HSE06 hybrid DFT run on Li3NbO4 (space group Pmn2_1) finished: theoretical smallest direct gap = 7.12 eV, theoretical fundamental gap including spin–orbit effects = 6.93 eV
HSE06 hybrid DFT run on BeB2O4 (space group I-4) finished: theoretical smallest direct gap = 9.00 eV
HSE06 hybrid DFT run on VOF3 (space group Cmc2_1) finished: theoretical smallest direct gap = 4.97 eV, theoretical fundamental gap including spin–orbit effects = 4.95 eV
HSE06 hybrid DFT run on BaSrLuBiO6 (space group Pc) finished: theoretical smallest direct gap = 3.64 eV
r2SCAN meta-GGA run on double perovskite Cs2KAgF6 finished: theoretical smallest direct gap = 1.54 eV
HSE06 hybrid DFT run on MnInF4 (space group P-1) finished: theoretical smallest direct gap = 3.23 eV
HSE06 hybrid DFT run on CsAg4InSnAs4Se12 (space group I-4) finished: theoretical smallest direct gap = 1.57 eV, theoretical fundamental gap including spin–orbit effects = 1.49 eV
HSE06 hybrid DFT run on CuOsCl6 (space group C2/m) finished: theoretical smallest direct gap = 1.76 eV